DFT results

With r²SCAN, we obtain for Li5USe5 (C2/m) a density of states effective mass for electrons of 4.7 mₑ, an effective DOS Nc (T = 300 K) of 2.5e+20 cm^-3, an energy difference from the first conduction band to the next with the same spin of 0.00 eV, a hole mass of 2.8 mₑ, a m*_DOS,h of 6.6 mₑ and a valence band effective density of states Nv at 300 K of 4.3e+20 cm^-3.
With r²SCAN, we obtain for Ag1 Pt2 Se3 (P-3m1, trigonal) a density of states effective mass for electrons of 0.73 mₑ, an effective DOS Nc (T = 300 K) of 1.6e+19 cm^-3, a CB1–CB2 separation of 1.19 eV, a hole mass of 1.0 mₑ, a m*_DOS,h of 3.7 mₑ and a valence band effective density of states Nv at 300 K of 1.8e+20 cm^-3.